First-principles data

compound & symmetry & case & method & result \\
\hline
NaPb3 & Pm-3m & - & DFT-r2SCAN & Im ε_inter at ħω = 0.5 eV 38; Im ε_inter at ħω = 0.75 eV 47; Im ε_inter at ħω = 1 eV 38; Im ε_inter at ħω = 1.25 eV 38; Im ε_inter at ħω = 1.5 eV 51; Im ε_inter at ħω = 2 eV 16 \\
yttrium orthoaluminate (100)/Sr3BiN(110) interface & - & - & r²SCAN+rVV10 with HSE06 band edges & valence band offset E_v(YAlO3) − E_v(Sr3BiN) -5.14 eV; conduction band offset E_c(YAlO3) − E_c(Sr3BiN) 1.49 eV \\
Ca2PbS6U & R3, #146 & - & DFT-HSE06 & theoretical minimum direct band gap 1.65 eV; theoretical electronic band gap E_g with SOC included 1.10 eV; theoretical SOC-corrected minimum direct gap 1.36 eV \\
Zn2SiO4 & I-42m & (101) surface, ending in O over Zn, from the bulk band edges & DFT-r2SCAN & surface electron affinity (EA) 4.17 eV \\
LiO & P-6m2, #187 & +1.5% [0001]/[11-20] shear strain & DFT-PBEsol & lowest optical phonon frequency at Γ (imaginary shown as negative) 223.5 1/cm \\
MoN3W2(11-20) surface & P-6m2, #187 & 8.5 Å thick film & PET-MAD-S 1.6 (machine-learned potential) & E_surf 2.00 J/m² \\
Al15HfTb4 & R-3m, #166 & - & DFT-r2SCAN & second-order elastic constant C11 164 GPa; second-order elastic constant C12 37.1 GPa; second-order elastic constant C13 51.6 GPa; second-order elastic constant C33 176 GPa; second-order elastic constant C44 77.3 GPa; second-order elastic constant C14 -0.4 GPa \\
InZn4Zr5 & P4/mmm, #123 & - & DFT-r2SCAN & Im ε_inter at ħω = 3 eV 16; Im ε_inter at ħω = 5 eV 7.2 \\
Ge2IrLa5 & Pnma, #62 & - & DFT-r2SCAN & cell volume per atom 29.3 A^3/atom \\
Ag4CdLa5 & P4/mmm, #123 & biaxially strained by +2% in the (001) plane & DFT-r2SCAN & out-of-plane strain ε_⊥ for the (001) orientation -2.503 % \\
BaF6Zr & Cmme, #67 & biaxially strained by -1.5% in the (001) plane & GW (G0W0 from HSE06) & theoretical energy band gap 11.16 eV \\
MoNb8 & I4/mmm, #139 & - & DFT-r2SCAN & bulk modulus K 182 GPa \\